First-principles data

CaIn2Sb (space group No. 119); r2SCAN+rVV10; unit cell volume (8 atoms): 210.8 Å³; volume per atom: 26.35 Å³
GaAlB2P4 (space group No. 38); vdW-DF2; cell volume V (16 atoms): 267.9 Å³
Pb2Sn2SeS2Te (space group No. 38); r2SCAN+rVV10+SOC; conventional cell volume: 437.5 Å³; number of atoms in the cell: 16
RbPbSbBr4Cl2 (space group No. 5); PET-MAD-S 1.6 (machine-learned potential); volume of the conventional unit cell (18 atoms): 705.9 Å³
Ti2N (space group No. 63); r2SCAN meta-GGA; unit cell volume (Z = 4): 145.8 Å³
Bi2IBr (space group No. 12); r2SCAN+D3; volume of the conventional unit cell (16 atoms): 599.8 Å³; volume per atom: 37.49 Å³
LiK2BiCl6 (space group No. 146); PBEsol+D3(BJ) (remark: doubtful); unit cell volume (hexagonal axes): 769.6 Å³; number of atoms in the cell: 30; volume per atom: 25.65 Å³
Ba2Sc2O5 (space group No. 123); mBEEF; unit-cell volume (9 atoms): 143.7 Å³